Calculated properties

| formula | symmetry | system | method | remark | result |
|---|---|---|---|---|---|
| Ga4Sb3As | I-42m | - | r2SCAN+rVV10 | - | bulk/shear modulus ratio 1.60; longitudinal sound velocity 4.44 km/s; v_t 2.60 km/s; v_m 2.88 km/s; Debye temperature 286 K; lower limit of lattice thermal conductivity 0.60 W m⁻¹ K⁻¹ |
| Mg2NbS2F3 | P-6m2 | - | hybrid DFT (HSE06) | - | calculated band gap 1.54 eV |
| CsRb4CuO2Se | P4/mmm | - | r2SCAN+rVV10 | - | Rb quadrupolar coupling magnitude 39.2 MHz; highest-frequency Rb NQR line 19.6 MHz; main component V_zz of the EFG tensor at Cu -9.97 ×10²¹ V/m²; EFG asymmetry parameter η at the Cu site 0.00; Cu quadrupolar coupling magnitude 53.1 MHz; highest-frequency Cu NQR line 26.5 MHz |
| amorphous Zr54Nb46 | - | - | DFT (r2SCAN) | a learned potential made the glass; some cells are partly ordered | mass density (ρ) 7.29 g/cm3 |
| NaBa3RuO6 | R-3c | - | DFT (r2SCAN) | - | ab-plane effective electron mass 12 m_e; conduction-band effective mass along c 16 m_e |
| amorphous silicon oxynitride (SiO1.106N0.596) | - | - | r2SCAN+rVV10 | a learned potential made the glass | mass density (ρ) 2.57 g/cm3 |
| NaSrSb | F-43m | - | hybrid DFT (HSE06) | - | calculated density 3.469 g/cm3; mean NN distance 3.306 Å; a 7.634 Å; average distance between Sr and its 4 nearest neighbours 3.306 Å |
| orthorhombic indium vanadate | - | - | AM05 | - | isotropic modulus of rigidity 42.2 GPa; polycrystalline Young's modulus E 108 GPa; isotropic Poisson's ratio 0.279; elastic tensor component C11 198 GPa; elastic tensor component C12 63.6 GPa; elastic tensor component C13 69.7 GPa |
| RhCuZn2 | I4/mmm | - | DFT (r2SCAN) | - | average net Bader charge per Rh atom -0.68 e; average net Bader charge per Cu atom 0.01 e; average net Bader charge per Zn atom 0.33 e |
| Ce4NiOS6 | P63mc | - | DFT (r2SCAN) | - | Ni magnetic moment -0.69 μ_B |
| InNbO3 | P-1 | - | DFT (r2SCAN) | - | calculated density 5.93 g/cm3; E_compound − E_competing phases 51 meV atom⁻¹; E_coh per atom 5.77 eV per atom; DOS(E_F) 0.10 per eV per atom |
| Y2Ru2O7 (yttrium ruthenate) | Fd-3m | -3% biaxial strain in the (001) plane, other dimensions held | DFT-PBEsol | doubtful | strain-induced change in total energy 34.39 meV atom⁻¹; average in-plane stress (σ_xx + σ_yy)/2 (tensile > 0) -16.34 GPa |
| Rb3Tl3MnCl8 | R-3m | - | hybrid DFT (HSE06) | - | calculated band gap 4.80 eV |
| MgCo2Ga3 | Cmcm | - | DFT (r2SCAN) | - | main component V_zz of the EFG tensor at Mg 3.15 ×10²¹ V/m²; EFG asymmetry parameter η at the Mg site 0.72; Mg quadrupolar coupling magnitude 15.1 MHz; highest-frequency Mg NQR line 4.19 MHz; main component V_zz of the EFG tensor at Co -2.77 ×10²¹ V/m²; EFG asymmetry parameter η at the Co site 0.37 |
| Ca8Pd | Fm-3m | - | hybrid DFT (HSE06) | - | heat of formation -0.19 eV per atom |
| film of titanium disilicide (021) (Cmcm) on cubic holmium oxide (110) | - | - | r2SCAN+rVV10 | this method failed a lab check: work of separation | work of separation W_sep 1.47 J m⁻² |
| Ag2CuPO4 | P1 | electrons | HSE06+SOC | - | max. power factor/τ (T = 300 K) 4.2 ×10¹⁰ W/(m K² s); max. power factor/τ (T = 600 K) 11 ×10¹⁰ W/(m K² s); max. power factor/τ (T = 900 K) 20 ×10¹⁰ W/(m K² s) |
| MgHgTe2 | P-4m2 | - | DFT (r2SCAN) | - | κ_lat along the a axis at room temperature from the phonon Boltzmann equation in r2SCAN 1.50 W m⁻¹ K⁻¹; r2SCAN lattice thermal conductivity κ_L in the b direction at room temperature from the phonon Boltzmann equation 1.50 W m⁻¹ K⁻¹; κ_L along c at room temperature (r2SCAN-BTE) 1.11 W m⁻¹ K⁻¹; mean free path above which phonons carry half of the heat at room temperature (Boltzmann transport, r²SCAN) 14.6 nm; average LTC at room temperature excluding isotope scattering, from r2SCAN Boltzmann transport calculations 1.39 W m⁻¹ K⁻¹; four-phonon scattering fraction for heat-carrying modes at room temperature from the Boltzmann transport equation with r2SCAN 33.0 % |
| Sr3InN | Pm-3m | - | r2SCAN+rVV10 | - | ratio of absorption cross-section to particle volume for a small sphere suspended in water at wavelengths of 400 to 700 nm 16 μm²/μm³; ratio of absorption cross-section to particle volume for a small sphere suspended in water at wavelengths of 700 to 1350 nm 14 μm²/μm³ |
| Ge3N4 (germanium nitride) | P31c | - | hybrid DFT (HSE06) | - | calculated band gap 3.86 eV |
| CaLa3In2 | Pmma | - | DFT (r2SCAN) | - | J_s 0.058 T; spin polarisation P(E_F) 48 % |
| MgCu4Sn | F-43m | - | MACE-MPA-0 (machine-learned potential) | - | lowest ω_opt(Γ) (< 0 if imaginary) 72.68 1/cm |
| Ca2YSe3 | P-3m1 | - | DFT-PBEsol | - | elastic tensor component C33 100.6 GPa; elastic tensor component C44 52.89 GPa; Poisson's ratio (Voigt–Reuss–Hill average) 0.236; isotropic aggregate V_P 4.987 km/s; S-wave velocity of the polycrystalline material 2.931 km/s; elastic Debye temperature θ_D 334.1 K |
| Mg3Cu8In | R3m | - | DFT (r2SCAN) | - | absorptive part of the interband relative permittivity at 0.5 eV 139; absorptive part of the interband relative permittivity at 0.75 eV 38; absorptive part of the interband relative permittivity at 1 eV 14; absorptive part of the interband relative permittivity at 1.25 eV 8.0; absorptive part of the interband relative permittivity at 1.5 eV 6.7; absorptive part of the interband relative permittivity at 2 eV 14 |